## Ag₂HgSiSe₂S₂ in C2
r2SCANh results
net magnetic moment: 0.00 μB/formula unit

## Mn₁₆PdCr₇O₃₂ in P1̄
HSE06 hybrid DFT results
remark: the magnetic order is undecided
net magnetic moment: 4.00 μB/formula unit

## FeAl (iron monoaluminide) in Pm3̄m
DFT-LDA results
remark: other calculations of this phase find no net moment
net magnetic moment: 0.75 μB/formula unit

## Ni₃GeSb in Pnma
r2SCAN meta-GGA results
net magnetic moment: 0.00 μB/formula unit

## In(OH)₃ (indium hydroxide) in Cc
r2SCAN meta-GGA results
net magnetic moment: 0.00 μB/formula unit

## ZnBeCl₄ in I4̄
r2SCAN meta-GGA results
net magnetic moment: 0.00 μB/formula unit

## HfZrV₂O₈ in C222
DFT (PBEsol) results
remark: another spin order may be lower
net magnetic moment: 2.00 μB/formula unit

## NiCuAl₄ in P4/mmm
r2SCAN meta-GGA results
net magnetic moment: 0.00 μB/formula unit

## CaRh2IrB2 in Cmmm
r2SCAN meta-GGA results
net magnetic moment: 0.00 μB/formula unit

## LiTa₂S₆ in P3̄1m
r2SCAN+D4 results
net magnetic moment: 0.00 μB/formula unit

## RbBi₂F₇ in P1̄
DFT (PBE) results
net magnetic moment: 0.00 μB/formula unit

## MnO (manganese(II) oxide) in Cm
SCAN results
net magnetic moment: 0.00 μB/formula unit

## PbCu₂SiSe₄ in P3₁21
r2SCANh results
net magnetic moment: 0.00 μB/formula unit

## Ba₂BiIrO₆ in R3̄
r2SCAN meta-GGA results
remark: the magnetic order is undecided
net magnetic moment: 2.0 μB/formula unit

## CaGa₂As₂ in R3̄m
rev-vdW-DF2 results
net magnetic moment: 0.00 μB/formula unit

## Lu₂AgAsTe₂ in R3̄m
r2SCAN+rVV10 results
net magnetic moment: 0.00 μB/formula unit

## orthorhombic manganese phosphide in Pnma
r2SCAN meta-GGA results
net magnetic moment: 0.00 μB/formula unit

## Mn₃PtAs in P4̄m2
LDA+SOC results
net magnetic moment: 0.00 μB/formula unit

## AuGeP in P2₁/c
r2SCAN+rVV10 results
net magnetic moment: 0.00 μB/formula unit

## RaIr₄B₄ in P4₂/n
r2SCAN meta-GGA results
net magnetic moment: 0.00 μB/formula unit

## LuBi2O4Br in P4/mmm
r2SCANh results
net magnetic moment: 0.00 μB/formula unit

## Ba4Ru3O10 in Cmce
HSE06+D3 results
remark: in its own antiferromagnetic order
net magnetic moment: 0.00 μB/formula unit

## TiO₂ (titanium dioxide) in Cmce
r2SCANh results
net magnetic moment: 0.00 μB/formula unit

## ZnCoTe₂O₆ in P2₁/c
HSE06 hybrid DFT results
remark: another spin order may be lower
net magnetic moment: 3.0 μB/formula unit